Calculated properties

When Ti4VN4 [I4/m] is calculated with r2SCAN, the bulk modulus B is 226 GPa.
When scheelite-type BaWO4 is calculated with optB86b-vdW, under hydrostatic pressure, the bulk modulus B is 62 GPa. When BaWO4 (I41/a) is measured, the bulk modulus is 57 GPa.
When orthorhombic Ba2TaNbO6 [Pmma, No. 51] ((2,2) superlattice) is calculated with MACE-MPA-0 (machine-learned potential), the bulk modulus B is 158 GPa.
When LuTi2Al4 [I4/mmm] is calculated with PBEsol, the bulk modulus B is 103 GPa.
When hexagonal Sr2AgAuBi2 [P-6m2, No. 187] is calculated with r2SCAN+rVV10, the bulk modulus B is 46 GPa.
We ran r2SCAN on HfAuZn4 [P6/mmm] and found that its bulk modulus B is 120 GPa.
When tetragonal Nb4FeSi [P4/mcc, No. 124] is calculated with r2SCAN, the bulk modulus B is 187 GPa.
When tetragonal LuAg2O4 [I41/a, No. 88] is calculated with MACE-MPA-0 (machine-learned potential), the bulk modulus B is 152 GPa.
When Ti5Ir6Cu [Immm] is calculated with r2SCAN, the bulk modulus B is 241 GPa.
When La4SnSe3 [I4/mmm] is calculated with HSE06, the bulk modulus B is 65 GPa.
We ran r2SCAN+rVV10 on triclinic Cd8Zn3PtTe12 [P1, No. 1] and found that its bulk modulus B is 46 GPa.
We ran r2SCAN on orthorhombic LaMg4Al2 [Cmmm, No. 65] and found that its bulk modulus B is 49 GPa.